DFT results

Q: What does r2SCAN+rVV10 give for monoclinic RhPtSe4 (space group C2/m, monoclinic)?
A: The closest Rh–Se contact distance is 2.48 Å and the closest Pt–Se contact distance is 2.50 Å.

Q: What does r2SCAN give for tetragonal In3ZnAu4Ba2 (space group P-4m2, tetragonal)?
A: The closest Au–In contact distance is 2.75 Å, the closest Au–Zn contact distance is 2.75 Å and the closest Ba–Zn contact distance is 3.61 Å.

Q: What does r2SCAN give for Sr3La3Zn2RuO12 (space group Cm)?
A: The closest Ru–O contact distance is 1.91 Å, the closest Zn–O contact distance is 1.96 Å, the closest La–O contact distance is 2.26 Å and the closest Sr–O contact distance is 2.41 Å.

Task: estimate the r2SCAN result for monoclinic AuAgZr (space group P2_1/m, monoclinic).
Answer: shortest Ag–Ag bond length 2.85 Å and closest Zr–Au contact distance 2.87 Å

Q: What does r2SCAN+rVV10 give for orthorhombic ZnCaBa (space group Cmcm, orthorhombic)?
A: The shortest Zn–Zn bond length is 2.61 Å, the closest Ca–Zn contact distance is 3.12 Å and the closest Ba–Zn contact distance is 3.46 Å.

Q: What does r2SCAN give for CaMg15In4 (space group P4/mmm)?
A: The closest Mg–In contact distance is 3.10 Å, the shortest Mg–Mg bond length is 3.12 Å and the closest Ca–Mg contact distance is 3.22 Å.

Q: What does r2SCAN+rVV10 give for monoclinic Ac4CaSe7 (space group Cm, monoclinic)?
A: The closest Ca–Se contact distance is 2.90 Å and the closest Ac–Se contact distance is 3.02 Å.

Q: What does r2SCAN give for orthorhombic RhRu5Sc6 (space group Immm, orthorhombic)?
A: The closest Sc–Ru contact distance is 2.75 Å and the closest Sc–Rh contact distance is 2.78 Å.

Q: What does r2SCAN give for YFeNi (space group Imma)?
A: The shortest Fe–Fe bond length is 2.49 Å, the closest Fe–Ni contact distance is 2.58 Å and the closest Y–Ni contact distance is 2.96 Å.

Q: What does r2SCAN give for orthorhombic Ga2AgBa6 (space group Immm, orthorhombic)?
A: The shortest Ga–Ga bond length is 2.54 Å, the closest Ba–Ga contact distance is 3.25 Å and the closest Ba–Ag contact distance is 3.54 Å.

Task: estimate the r2SCAN result for trigonal PbNaRbF6 (space group P312, trigonal).
Answer: closest Pb–F contact distance 2.08 Å, closest Na–F contact distance 2.30 Å and closest Rb–F contact distance 2.83 Å

Task: estimate the r2SCAN result for monoclinic InCdNa2O4 (space group P2/m, monoclinic).
Answer: closest In–O contact distance 2.18 Å, closest Cd–O contact distance 2.26 Å and closest Na–O contact distance 2.39 Å